Calculated properties

crystal & symmetry & experiment & method & result \\
\hline
orthorhombic CsFe$_{2}$S$_{3}$ & Cmcm & - & r2SCAN+rVV10 shifted to the HSE06 gap & RI at 589 nm (along a) 2.85; refractive index along the b axis at 589 nm 2.32; RI at 589 nm (along c) 2.96 \\
monoclinic PbCrF$_{5}$ & C2/c & - & r2SCAN+U shifted to the HSE06 gap & principal index of refraction at λ = 589 nm with vibration direction 18° from c 1.63; refractive index along the b axis at 589 nm 1.65; index of refraction at 36° to the a-axis for a wavelength of 589 nm 1.68 \\
monoclinic C$_{4}$H$_{7}$CuNO$_{5}$ & P2$_{1}$/c & - & r2SCAN+rVV10 shifted to the HSE06 gap & principal index of refraction at λ = 589 nm with vibration direction 15° from c 1.58; refractive index along the b axis at 589 nm 1.61; index of refraction at 25° to the a-axis for a wavelength of 589 nm 1.64 \\
CaNi(AsO4)(OH) & P212121 & refractive index 1.77 (nickelaustinite, at 589 nm, least principal value, natural, contains some Cu, Zn, Fe, Mg, Co) & r2SCAN+U shifted to the HSE06 gap & RI at 589 nm (along a) 1.82; refractive index along the b axis at 589 nm 1.81; RI at 589 nm (along c) 1.84 \\
monoclinic Ca$_{2}$Zn$_{2}$Sb$_{3}$ & C2/m & - & r2SCAN+rVV10 shifted to the HSE06 gap & principal index of refraction at λ = 589 nm with vibration direction 55° from c 3.78; refractive index along the b axis at 589 nm 4.16; index of refraction at 19° to the a-axis for a wavelength of 589 nm 4.53 \\
orthorhombic SrEr$_{2}$S$_{4}$ & Pnma & - & r2SCAN shifted to the HSE06 gap & RI at 589 nm (along a) 2.41; refractive index along the b axis at 589 nm 2.47; RI at 589 nm (along c) 2.46 \\
trigonal LiAc$_{3}$Co$_{2}$O$_{9}$ & P$\bar{3}$m1 & - & r2SCAN+U shifted to the HSE06 gap & refractive index at 589 nm (E ⊥ c) 2.77; RI at 589 nm (along c) 2.79 \\
Bi2MgHfO6 & R3 & - & r2SCAN shifted to the HSE06 gap & refractive index at 589 nm (E ⊥ c) 2.34; RI at 589 nm (along c) 2.29 \\
chalcopyrite ZnGeAs$_{2}$ & - & refractive index 3.5604 (at 11500 nm, in the basal plane, 300 K), refractive index 3.5871 (at 11500 nm, along c, 300 K) & r2SCAN shifted to the HSE06 gap & refractive index at 589 nm (E ⊥ c) 4.37; RI at 589 nm (along c) 4.56 \\
monoclinic Cs$_{3}$Pb$_{2}$PaS$_{6}$ & C2/m & - & r2SCAN+rVV10 shifted to the HSE06 gap & n(589 nm, E ⊥ ab) 2.34; refractive index along the b axis at 589 nm 2.56; RI at 589 nm (along a) 2.57 \\
trigonal Ba$_{3}$MgRe$_{2}$N$_{6}$ & P$\bar{3}$m1 & - & r2SCAN shifted to the HSE06 gap & refractive index at 589 nm (E ⊥ c) 2.57; RI at 589 nm (along c) 2.50 \\
hexagonal AlSe & P6$_{3}$/mmc & - & r2SCAN+rVV10 shifted to the HSE06 gap & refractive index at 589 nm (E ⊥ c) 2.73; RI at 589 nm (along c) 2.57 \\
Sc2S3 & P-1 & - & r2SCAN shifted to the HSE06 gap & RI at 589 nm (close to the ab-plane normal) 2.79; index of refraction at 28° to the a-axis for a wavelength of 589 nm 2.84; RI at 589 nm (vibration direction 58° from b) 2.85 \\
ScAlCO & P63mc & - & r2SCAN shifted to the HSE06 gap & refractive index at 589 nm (E ⊥ c) 2.81; RI at 589 nm (along c) 2.51 \\
rhombohedral Cs$_{2}$U(BO$_{3}$)$_{2}$ & R$\bar{3}$m & - & r2SCAN+U shifted to the HSE06 gap & refractive index at 589 nm (E ⊥ c) 1.80; RI at 589 nm (along c) 1.70 \\
monoclinic BaYbFe$_{4}$O$_{7}$ & P2$_{1}$ & - & r2SCAN+U shifted to the HSE06 gap & principal index of refraction at λ = 589 nm with vibration direction 19° from c 2.27; refractive index along the b axis at 589 nm 2.89; index of refraction at 20° to the a-axis for a wavelength of 589 nm 3.30 \\
monoclinic C$_{8}$H$_{9}$NO$_{6}$ & Pc & - & r2SCAN+rVV10 shifted to the HSE06 gap & index of refraction at 34° to the a-axis for a wavelength of 589 nm 1.49; refractive index along the b axis at 589 nm 1.75; principal index of refraction at λ = 589 nm with vibration direction 46° from c 1.86 \\
tetragonal Na2TaPN4 & I-4 & - & r2SCAN shifted to the HSE06 gap & refractive index at 589 nm (E ⊥ c) 2.17; RI at 589 nm (along c) 2.19 \\
Eu2SeBr2 & P-3m1 & - & r2SCAN+rVV10 shifted to the HSE06 gap & refractive index at 589 nm (E ⊥ c) 3.33; RI at 589 nm (along c) 2.66 \\
rhombohedral TlAc2US6 & R3 & - & r2SCAN+rVV10 shifted to the HSE06 gap & refractive index at 589 nm (E ⊥ c) 2.90; RI at 589 nm (along c) 2.98 \\
C16H32N8O4PtS4 & P-1 & - & r2SCAN+rVV10 shifted to the HSE06 gap & index of refraction at 31° to the a-axis for a wavelength of 589 nm 1.73; RI at 589 nm (vibration direction 28° from b) 1.90; principal index of refraction at λ = 589 nm with vibration direction 63° from c 1.94 \\
tetragonal Cs$_{2}$CuCdBr$_{6}$ & I4/mmm & - & r2SCAN+rVV10 shifted to the HSE06 gap & refractive index at 589 nm (E ⊥ c) 3.43; RI at 589 nm (along c) 2.31 \\
monoclinic ordered Rb$_{1.5}$K$_{0.5}$CuP & Pm & - & r2SCAN+rVV10 shifted to the HSE06 gap & index of refraction at 35° to the a-axis for a wavelength of 589 nm 2.43; principal index of refraction at λ = 589 nm with vibration direction 52° from c 2.83; refractive index along the b axis at 589 nm 3.08 \\
monoclinic (PH$_{4}$)(HI$_{2}$) & Cm & - & r2SCAN+rVV10 shifted to the HSE06 gap & principal index of refraction at λ = 589 nm with vibration direction 35° from c 1.83; refractive index along the b axis at 589 nm 1.85; index of refraction at 52° to the a-axis for a wavelength of 589 nm 2.24 \\
orthorhombic AuS$_{2}$Br & C222$_{1}$ & - & r2SCAN+rVV10 shifted to the HSE06 gap & RI at 589 nm (along a) 6.28; refractive index along the b axis at 589 nm 3.46; RI at 589 nm (along c) 3.21 \\
monoclinic Rb$_{3}$Nd$_{2}$YO$_{6}$ & C2/m & - & r2SCAN shifted to the HSE06 gap & n(589 nm, E ⊥ ab) 1.82; RI at 589 nm (along a) 1.90; refractive index along the b axis at 589 nm 1.90 \\
monoclinic Hf(SeO$_{3}$)$_{2}$ & P2$_{1}$/c & - & r2SCAN shifted to the HSE06 gap & principal index of refraction at λ = 589 nm with vibration direction 9° from c 1.77; refractive index along the b axis at 589 nm 1.90; index of refraction at 589 nm approximately perpendicular to the bc-plane 1.93 \\
orthorhombic Rb$_{2}$Mn$_{3}$Se$_{4}$ & Ibam & - & r2SCAN+rVV10 shifted to the HSE06 gap & RI at 589 nm (along a) 2.31; refractive index along the b axis at 589 nm 2.31; RI at 589 nm (along c) 2.24 \\
orthorhombic Ag$_{3}$WCl$_{8}$ & C222 & - & r2SCAN+U+rVV10 shifted to the HSE06 gap & RI at 589 nm (along a) 2.29; refractive index along the b axis at 589 nm 2.32; RI at 589 nm (along c) 2.38 \\
orthorhombic Am$_{2}$O$_{2}$(CO$_{3}$) & Cmcm & - & r2SCAN shifted to the HSE06 gap & RI at 589 nm (along a) 2.01; refractive index along the b axis at 589 nm 2.08; RI at 589 nm (along c) 2.19 \\
rhombohedral Li$_{3}$LuS$_{3}$ & R$\bar{3}$ & - & r2SCAN shifted to the HSE06 gap & refractive index at 589 nm (E ⊥ c) 2.20; RI at 589 nm (along c) 2.22 \\
orthorhombic BiSc$_{2}$NpO$_{8}$ & Cmmm & - & r2SCAN shifted to the HSE06 gap & RI at 589 nm (along a) 2.26; refractive index along the b axis at 589 nm 0.00; RI at 589 nm (along c) 2.86 \\